DFT results

crystal & space group & theory & remark & formation energy [eV/atom] \\
\hline
Hf₂MnIn & No. 123 & r2SCAN meta-GGA & - & -0.2 \\
Ca2GaAl3 & Pmm2 & r2SCAN meta-GGA & - & -0.4 \\
InGa₂As₃ & No. 20 & PET-OMAD-S (machine-learned potential) & - & -0.3 \\
Lu(SeO₃)Cl & No. 62 & r2SCAN meta-GGA & - & -2.2 \\
Ti3Te & Pm-3n & DFT (PBEsol) & - & -0.4 \\
K₂Ta₂SeS₃ & No. 156 & SCAN+rVV10 & - & -1.2 \\
CuPO₂ & No. 122 & optB88-vdW & - & -0.6 \\
Pt3Ni3Zn2 & Pmmm & SevenNet-0 (machine-learned potential) & - & -0.3 \\
C₁₆H₁₀Br₁₂ & No. 2 & r2SCAN+rVV10 & - & 0.0 \\
LaCoGe2 & Cmcm & DFT (PBEsol) & - & -0.7 \\
SrCaPb₂TeSe₂S & No. 6 & HSE06 hybrid DFT & - & -1.3 \\
LaAl₃Ge₂ & No. 194 & r2SCAN meta-GGA & - & -0.3 \\
Hg₅Se₃Te₂ & No. 44 & HSE06 hybrid DFT & - & -0.3 \\
NaBe₂GaF₈ & No. 12 & r2SCAN meta-GGA & - & -3.2 \\
Sc5Ir6Al & Immm & N12 & - & -1.0 \\
In5BN5P & Cm & SevenNet-0 (machine-learned potential) & - & 0.2 \\
η-carbide-type Zr₄Pt₂O & - & r2SCAN meta-GGA & - & -1.5 \\
K₂RaSnTe₄ & No. 121 & r2SCAN+rVV10 & - & -1.1 \\
CaPt₃B & No. 99 & DFT (PBEsol) & - & -0.7 \\
DyIrAl₂ & No. 63 & r2SCAN meta-GGA & not the ground state; doubtful: it includes the strain energy of another functional's geometry & -0.9 \\
Cs₂NaInBi₂ & No. 72 & r2SCAN+rVV10 & - & -0.6 \\
Hf₄Co₃Au & No. 6 & BEEF-vdW & - & -0.4 \\
K₃Mo₁₀O₃₀ & No. 12 & rVV10 & - & -2.2 \\
BaSrMn₂O₅ & No. 123 & r2SCAN+U & - & -2.6 \\